DFT results

* intermetallic Co₉Ag (space group Amm2): PET-OMat-S (machine-learned potential) volume of the unit cell 230.9 Å³, number of atoms in the cell 20
* Z-phase CrTaN (space group P4/nmm): HSE06 unit-cell volume (6 atoms) 65.32 Å³
* tetragonal zirconium(IV) oxide: LDA conventional cell volume 65.06 Å³, number of formula units Z 2
* CaAsN (space group P2₁/m): r2SCAN cell volume 110.1 Å³, number of atoms in the cell 6
* γ-InSe (space group R3m): PBE+D3(BJ) unit cell volume (hexagonal axes) 351.5 Å³, number of formula units Z 6
* IrNi3SiGe (space group P-6m2): PET-OMat-S (machine-learned potential) unit-cell volume (Z = 1) 74.85 Å³, volume per atom 12.48 Å³
* Sc3ZrPd2 (space group P4/mmm): r2SCAN cell volume (Z = 1) 118.6 Å³
* intermetallic FeCo₃Ni₃ (space group R3): r2SCAN volume of the conventional unit cell (hexagonal axes, 21 atoms) 226.0 Å³
* Ni12GeSb3 (space group P4/mmm): r2SCAN unit cell volume (Z = 1) 195.0 Å³
* intermetallic Al₃Ga (space group Pm3̄m): r2SCAN cell volume V 64.39 Å³, number of formula units Z 1, volume per atom 16.10 Å³
* Y2ScGaN4 (space group P2/m): PBEsol cell volume V 99.11 Å³, number of formula units Z 1
* 2H-copper aluminum dioxide: r²SCAN+rVV10 unit cell volume 78.56 Å³, number of atoms in the cell 8
* Hf3TiAu4 (space group Fmm2): r2SCAN unit cell volume 598.9 Å³, number of formula units Z 4
* Nb3WIr2Pt6 (space group Pmm2): PBEsol cell volume (12 atoms) 182.8 Å³
* In3GaN4 (space group Pm): LDA unit-cell volume 111.5 Å³, number of formula units Z 1, volume per atom 13.93 Å³
* SrNbO₃ (strontium niobium oxide) (space group Imma): PBEsol unit cell volume (Z = 4) 258.1 Å³
* intermetallic NiAgAl₅ (space group R3m): PET-OMat-S (machine-learned potential) volume of the conventional unit cell (hexagonal axes) 327.1 Å³, number of formula units Z 3
* CsAsF6 (space group R-3m): r2SCAN conventional cell volume (hexagonal axes) 418.3 Å³, number of atoms in the cell 24, volume per atom 17.43 Å³
* intermetallic Fe₃Mn (space group P4/mmm): PET-OMat-S (machine-learned potential) volume of the conventional unit cell 44.82 Å³, number of atoms in the cell 4
* intermetallic Pt₄Ni (space group I4/m): r2SCAN volume of the unit cell (10 atoms) 145.4 Å³
* PtSi2 (space group Fm-3m): PBEsol unit cell volume (12 atoms) 190.9 Å³
* Cu2TaNbO6 (space group C2/m): r²SCAN+U unit cell volume 551.6 Å³, number of atoms in the cell 40
* Ca9Sb4As2O2 (space group I4/m): r²SCAN+rVV10 conventional cell volume 874.5 Å³, number of atoms in the cell 34
* ilmenite NiTiO₃: MACE-MPA-0 (machine-learned potential) (remark: not the ground state) conventional cell volume (hexagonal axes) 313.4 Å³, number of formula units Z 6